HfPdAl2 (P4/mmm) by SevenNet-0 (machine-learned potential) -> volume of the unit cell 67.12 Å³, number of formula units Z 1
HoNi₂Zn (#62) by PBE -> unit cell volume 254.7 Å³, number of atoms in the cell 16
C₆H₄Br₂S (#14) by r²SCAN+rVV10 -> unit cell volume 724.9 Å³, number of formula units Z 4
SrIrBN (#129) by r2SCAN -> unit cell volume 114.7 Å³, number of atoms in the cell 8, volume per atom 14.34 Å³
Sr₃GaO (#221) by r²SCAN+D4 -> unit cell volume (5 atoms) 133.0 Å³
CoPt₂Al₄ (#166) by r2SCAN -> volume of the unit cell (hexagonal axes, 21 atoms) 306.8 Å³, volume per atom 14.61 Å³
MgIn₂N₂ (#166) by r²SCAN+rVV10 -> unit cell volume (hexagonal axes, Z = 3) 216.0 Å³
CuP (#63) by mBEEF -> cell volume 118.6 Å³, number of atoms in the cell 8
CaIn₂Sb₂ (#166) by r²SCAN+rVV10 -> volume of the unit cell (hexagonal axes, 15 atoms) 477.0 Å³, volume per atom 31.80 Å³
Hg2Te2O7 (C2/c) by r2SCAN -> unit cell volume 1205 Å³, number of atoms in the cell 88
In₂AsSb (#115) by PBEsol -> cell volume V (4 atoms) 100.8 Å³, volume per atom 25.19 Å³
Hf2Au3Rh (P4mm) by LDA -> cell volume V 101.6 Å³, number of formula units Z 1